We ran r²SCAN with spin–orbit coupling on electrons in hexagonal CsMo₃S₃ (space group P6₃/m) (remark: The undoped crystal's own electrons and holes change the coefficient by 10 μV/K or more up to 10²⁰ per cm³ at 300 K, up to 10²⁰ at 600 K and up to 10²⁰ at 900 K, and the second set's often at heavier doping and lower temperature too. Those values hang on the gap, and on giving electrons and holes the same relaxation time. r2SCAN usually makes a gap too narrow. HSE06 gives these bands a gap of 0.02 eV) and found that its Seebeck coefficient S at T = 300 K and doping concentration 1e+18 cm⁻³ is -1 μV/K, its Seebeck coefficient S at T = 300 K and doping concentration 1e+19 cm⁻³ is -5 μV/K and its Seebeck coefficient S at T = 300 K and doping concentration 1e+21 cm⁻³ is -10 μV/K.

We ran r²SCAN with HSE06 band edges on the point defect N_O in monoclinic Pb₄O(BO₃)(PO₄) (space group P2₁/c) (4e (0.21, 0.72, 0.16)) (remark: further charges may be stable) and found that its ZPL (e⁻ capture at q = +3) is 2.61 eV, its relaxation energy for electron capture in charge state +3 is 1.18 eV, its mean energy of the phonons coupled to electron capture by a center of charge +3 is 76 meV, its classical CC-diagram barrier to nonradiative electron trapping by a defect of charge +3 is 0.43 eV, its emission peak energy for radiative electron capture in charge state +3 is 1.43 eV and its PL band width W(300 K) for electron capture by the +3 state is 0.74 eV.

We ran r²SCAN+rVV10 on a-Ge₅₀Se₅₀ (remark: a learned potential made the glass; this method failed its lab check; its conductivities tend to be low) and found that its Allen-Feldman thermal conductivity at 100 K is 0.181 W/(m·K), its Allen-Feldman thermal conductivity at 150 K is 0.195 W/(m·K), its Allen-Feldman thermal conductivity at 200 K is 0.201 W/(m·K), its Allen-Feldman thermal conductivity at 250 K is 0.204 W/(m·K), its Allen-Feldman thermal conductivity at 400 K is 0.207 W/(m·K) and its Allen-Feldman thermal conductivity at 500 K is 0.208 W/(m·K).

When orthorhombic TaVAl (space group Amm2) is calculated with r2SCAN, the formation energy per atom is -0.26 eV atom⁻¹.